According to a dielectric-dependent hybrid with spin–orbit coupling, the interface of BaSnO3 with SrHfO3 on LaInO3(001) has a hole barrier from BaSnO3 into SrHfO3 of -0.033 eV, a theoretical band gap of BaSnO3 of 3.041 eV and a theoretical band gap of SrHfO3 of 6.386 eV.

At the a dielectric-dependent hybrid with spin–orbit coupling level, the interface of β-In0.5Al0.5GaO3 with β-Ga1.5In0.5O3 on β-Ga1.5In0.5O3(001) (remark: this method failed a lab check: barrier for holes) shows a hole barrier from β-In0.5Al0.5GaO3 into β-Ga1.5In0.5O3 of 0.128 eV.

According to a dielectric-dependent hybrid with spin–orbit coupling, the interface of LaScO3 with Sr0.5Ba0.5HfO3 on LaInO3(001) has a hole barrier from LaScO3 into Sr0.5Ba0.5HfO3 of 0.441 eV, a theoretical band gap of LaScO3 of 6.049 eV and a theoretical band gap of Sr0.5Ba0.5HfO3 of 6.001 eV.

At the a dielectric-dependent hybrid with spin–orbit coupling level, LaGaO3/K0.5Ag0.5NbO3 on LaGaO3(001) shows a hole barrier from LaGaO3 into K0.5Ag0.5NbO3 of -0.650 eV, a theoretical band gap of LaGaO3 of 5.82 eV and a theoretical band gap of K0.5Ag0.5NbO3 of 2.54 eV.

At the a dielectric-dependent hybrid with spin–orbit coupling level, the interface of KNbO3 with LaGaO3 on LaGaO3(001) shows a hole barrier from KNbO3 into LaGaO3 of 0.055 eV, a theoretical band gap of KNbO3 of 2.989 eV and a theoretical band gap of LaGaO3 of 5.822 eV.

At the a dielectric-dependent hybrid with spin–orbit coupling level, the interface of SrSnO3 with Ca0.5Sr0.5HfO3 on SrSnO3(001) shows a hole barrier from SrSnO3 into Ca0.5Sr0.5HfO3 of -0.175 eV, a theoretical band gap of SrSnO3 of 4.281 eV and a theoretical band gap of Ca0.5Sr0.5HfO3 of 6.493 eV.

At the a dielectric-dependent hybrid with spin–orbit coupling level, the interface of YScO3 with Pb0.5Ba0.5TiO3 on SrTiO3(001) shows a hole barrier from YScO3 into Pb0.5Ba0.5TiO3 of -1.140 eV, a theoretical band gap of YScO3 of 6.835 eV and a theoretical band gap of Pb0.5Ba0.5TiO3 of 2.465 eV.

At the a dielectric-dependent hybrid with spin–orbit coupling level, β-Al1.25In0.25Ga0.5O3/β-Al0.75Ga1.25O3 on β-Al0.75Ga1.25O3(001) (remark: this method failed a lab check: barrier for holes) shows a hole barrier from β-Al1.25In0.25Ga0.5O3 into β-Al0.75Ga1.25O3 of -0.129 eV.

According to HSE06 with spin–orbit coupling, the interface of Ga0.1875Al0.8125N with Ga0.75Al0.25N on AlN(0001) (remark: this method failed a lab check: barrier for holes) has a hole barrier from Ga0.1875Al0.8125N into Ga0.75Al0.25N of -0.557 eV.

At the a dielectric-dependent hybrid with spin–orbit coupling level, the interface of BaTi0.25Sn0.75O3 with KNbO3 on SrHfO3(001) shows a hole barrier from BaTi0.25Sn0.75O3 into KNbO3 of -0.628 eV, a theoretical band gap of BaTi0.25Sn0.75O3 of 4.35 eV and a theoretical band gap of KNbO3 of 2.72 eV.

According to HSE06 with spin–orbit coupling, the interface of Al0.75Ga0.25As0.3125P0.5625Sb0.125 with Ge on Ge(110) has a hole barrier from Al0.75Ga0.25As0.3125P0.5625Sb0.125 into Ge of -1.077 eV, a theoretical band gap of Al0.75Ga0.25As0.3125P0.5625Sb0.125 of 1.755 eV and a theoretical band gap of Ge of 0.716 eV.

According to HSE06 with spin–orbit coupling, the interface of Ga0.75Al0.25N with Al0.875In0.125N on GaN(0001) (remark: this method failed a lab check: barrier for holes) has a hole barrier from Ga0.75Al0.25N into Al0.875In0.125N of 0.297 eV.

At the a dielectric-dependent hybrid with spin–orbit coupling level, the interface of Na0.5Ag0.5Ta0.5Sb0.5O3 with KTaO3 on SrTiO3(001) shows a hole barrier from Na0.5Ag0.5Ta0.5Sb0.5O3 into KTaO3 of 0.396 eV, a theoretical band gap of Na0.5Ag0.5Ta0.5Sb0.5O3 of 4.246 eV and a theoretical band gap of KTaO3 of 3.854 eV.

At the a dielectric-dependent hybrid with spin–orbit coupling level, the interface of YInO3 with Sr0.5Ba0.5TiO3 on Sr0.5Ba0.5TiO3(001) shows a hole barrier from YInO3 into Sr0.5Ba0.5TiO3 of -0.215 eV, a theoretical band gap of YInO3 of 4.871 eV and a theoretical band gap of Sr0.5Ba0.5TiO3 of 3.286 eV.

According to a dielectric-dependent hybrid with spin–orbit coupling, the interface of β-Ga1.5Al0.5O3 with β-AlGaO3 on β-AlGaO3(−201) (remark: this method failed a lab check: barrier for holes) has a hole barrier from β-Ga1.5Al0.5O3 into β-AlGaO3 of 0.167 eV.

At the a dielectric-dependent hybrid with spin–orbit coupling level, the interface of Sr0.5Pb0.5Zr0.25Ti0.75O3 with K0.5Na0.5Ta0.25Nb0.75O3 on SrTiO3(001) shows a hole barrier from Sr0.5Pb0.5Zr0.25Ti0.75O3 into K0.5Na0.5Ta0.25Nb0.75O3 of 1.186 eV, a theoretical band gap of Sr0.5Pb0.5Zr0.25Ti0.75O3 of 2.582 eV and a theoretical band gap of K0.5Na0.5Ta0.25Nb0.75O3 of 3.276 eV.

According to a dielectric-dependent hybrid with spin–orbit coupling, the interface of SrTi0.25Zr0.75O3 with PbHfO3 on SrTi0.25Zr0.75O3(001) has a hole barrier from SrTi0.25Zr0.75O3 into PbHfO3 of -1.088 eV, a theoretical band gap of SrTi0.25Zr0.75O3 of 4.709 eV and a theoretical band gap of PbHfO3 of 3.499 eV.

According to HSE06 with spin–orbit coupling, the interface of GaAs with GaSb0.1875P0.8125 on GaAs(001) has a hole barrier from GaAs into GaSb0.1875P0.8125 of -0.00869 eV, a theoretical band gap of GaAs of 1.30 eV and a theoretical band gap of GaSb0.1875P0.8125 of 1.46 eV.

According to a dielectric-dependent hybrid with spin–orbit coupling, the interface of β-Ga2O3 with β-Ga0.5Al1.5O3 on β-Al0.5Ga1.5O3(010) (remark: this method failed a lab check: barrier for holes) has a hole barrier from β-Ga2O3 into β-Ga0.5Al1.5O3 of 0.135 eV.

At the a dielectric-dependent hybrid with spin–orbit coupling level, the interface of β-In0.5Al1.5O3 with β-Ga1.75In0.25O3 on β-Al0.25In0.25Ga1.5O3(010) (remark: this method failed a lab check: barrier for holes) shows a hole barrier from β-In0.5Al1.5O3 into β-Ga1.75In0.25O3 of -0.169 eV.

At the a dielectric-dependent hybrid with spin–orbit coupling level, the interface of KNb0.5Ta0.5O3 with PbTiO3 on Sr0.5Pb0.5Sn0.75Ti0.25O3(001) shows a hole barrier from KNb0.5Ta0.5O3 into PbTiO3 of -1.070 eV, a theoretical band gap of KNb0.5Ta0.5O3 of 3.227 eV and a theoretical band gap of PbTiO3 of 2.318 eV.

At the a dielectric-dependent hybrid with spin–orbit coupling level, K0.5Na0.5NbO3/Na0.5Ag0.5TaO3 on SrTiO3(001) shows a hole barrier from K0.5Na0.5NbO3 into Na0.5Ag0.5TaO3 of -0.474 eV, a theoretical band gap of K0.5Na0.5NbO3 of 3.110 eV and a theoretical band gap of Na0.5Ag0.5TaO3 of 3.477 eV.

According to a dielectric-dependent hybrid with spin–orbit coupling, the interface of β-Ga2O3 with β-Ga1.75Al0.25O3 on β-Ga2O3(−201) (remark: this method failed a lab check: barrier for holes) has a hole barrier from β-Ga2O3 into β-Ga1.75Al0.25O3 of 0.046 eV.

According to a dielectric-dependent hybrid with spin–orbit coupling, β-Al1.25In0.25Ga0.5O3/β-Al0.75In0.25GaO3 on β-Al1.25In0.25Ga0.5O3(001) (remark: this method failed a lab check: barrier for holes) has a hole barrier from β-Al1.25In0.25Ga0.5O3 into β-Al0.75In0.25GaO3 of -0.192 eV.